First-principles data

formula, space group, case, functional, remark, result
La2Ni6B, "R-3m, rhombohedral", -, r²SCAN, -, imaginary part of the dielectric constant due to interband transitions at 0.5 eV 50; imaginary part of the dielectric constant due to interband transitions at 0.75 eV 34; imaginary part of the dielectric constant due to interband transitions at 1 eV 35; imaginary part of the dielectric constant due to interband transitions at 1.25 eV 30; imaginary part of the dielectric constant due to interband transitions at 1.5 eV 26; imaginary part of the dielectric constant due to interband transitions at 2 eV 26
barium thioaluminate, "P4/nbm, tetragonal", T = 300 K, r²SCAN+rVV10, -, median group velocity of heat-carrying phonons along the direction of lowest thermal conductivity 1.7 km/s; median relaxation time τ of the heat carriers in the most thermally resistive direction 16 ps
"In0.5625Ga0.4375As–AlAs0.625Sb0.375 heterointerface, (001) orientation, at the in-plane lattice constant of InP", -, -, HSE06 with spin–orbit coupling, -, E_c(AlAs0.625Sb0.375) - E_c(In0.5625Ga0.4375As) 0.818 eV; E_v(In0.5625Ga0.4375As) - E_v(AlAs0.625Sb0.375) 0.104 eV; theoretical E_g(In0.5625Ga0.4375As) 0.601 eV; theoretical E_g(AlAs0.625Sb0.375) 1.52 eV
4H-silicon carbide, -, "diffusion of Si-site Al via Si vacancies, -1 charge state, unpaired electrons: 2", r²SCAN, this method missed its lab check, migration barrier in the (0 0 1) plane 4.77 eV